DFT (PBEsol) gives Al3Au2 [P-3m1] an average DOS within approximately ±0.2 eV of the Fermi level of 0.283 states/eV per atom, a C11 of 167.2 GPa, a C12 of 113.0 GPa, a C13 of 76.31 GPa, a C33 of 128.8 GPa and a C44 of 15.75 GPa. DFT (PBEsol) predicts that VNbN [P4/nmm] has an average DOS within approximately ±0.2 eV of the Fermi level of 0.464 states/eV per atom, a Hill-averaged shear modulus G_H of 159.7 GPa, an E_Hill of 403.6 GPa, a C11 of 508.1 GPa, a C12 of 210.8 GPa and a C13 of 159.6 GPa. DFT (PBEsol) predicts that AgGeNO [Pmmn] has an average DOS within approximately ±0.2 eV of the Fermi level of 0.165 states/eV per atom, a Hill-averaged shear modulus G_H of 49.86 GPa, an E_Hill of 131.7 GPa, a Voigt-Reuss-Hill Poisson ratio ν_VRH of 0.321, a longitudinal sound velocity v_l (polycrystalline) of 5.017 km s⁻¹ and a transverse acoustic velocity v_T in polycrystalline form of 2.577 km s⁻¹. hybrid DFT (HSE06) gives RuIr6Ag3 [P3m1] an average DOS within approximately ±0.2 eV of the Fermi level of 0.618 states/eV per atom. revTPSS gives Ge2Si [P63/mmc] (lattice fixed to that of Ni2Si) an average DOS within approximately ±0.2 eV of the Fermi level of 0.368 states/eV per atom. rSCAN gives NiTi3S6 [R-3] (+1.6% isotropic strain within the (0001) plane) an average DOS within approximately ±0.2 eV of the Fermi level of 0.352 states/eV per atom. vdW-DF2 predicts that CoPbBaGe2 [I4mm] has an average DOS within approximately ±0.2 eV of the Fermi level of 0.749 states/eV per atom. DFT (PBEsol) gives CuInTe2 (copper indium telluride) [R3m] an average DOS within approximately ±0.2 eV of the Fermi level of 0.135 states/eV per atom. DFT (PBEsol) predicts that FeCrV4 [P4/mmm] (+2% isotropic strain within the (001) plane) has an average DOS within approximately ±0.2 eV of the Fermi level of 0.716 states/eV per atom, an energy relative to the unstrained structure of 12.72 meV per atom and an average in-plane stress (tensile positive) of 8.397 GPa. DFT (PBEsol) gives BiAgSr (11-20) [R-3m] (10.0 Å thick film) an average DOS within approximately ±0.2 eV of the Fermi level of 0.267 states/eV per atom. rev-vdW-DF2 gives In2Sb2S3Te3 [P2/m] (+1.2% shear, axes [100] and [010]) an average DOS within approximately ±0.2 eV of the Fermi level of 0.229 states/eV per atom, an energy relative to the unstrained structure of 0.304 meV per atom and a τ of 0.293 GPa. PBEsol+SOC gives AlCu3Ru [I4mm] (lattice fixed to that of CoCu3Al) an average DOS within approximately ±0.2 eV of the Fermi level of 0.669 states/eV per atom. hybrid DFT (HSE06) predicts that ZnSr3O [Pm-3m] has an average DOS within approximately ±0.2 eV of the Fermi level of 0.620 states/eV per atom. DFT (r2SCAN) gives In3MgBa [I-4m2] (ε_[100] = +1.5%, uniaxial) an average DOS within approximately ±0.2 eV of the Fermi level of 0.320 states/eV per atom. DFT (LDA) gives Al4RhCu3 [Cmmm] an average DOS within approximately ±0.2 eV of the Fermi level of 0.203 states/eV per atom. hybrid DFT (HSE06) predicts that ZnMg3O [Pm-3m] has an average DOS within approximately ±0.2 eV of the Fermi level of 0.182 states/eV per atom, a C11 of 64.31 GPa, a C12 of 76.69 GPa and a C44 of 69.39 GPa.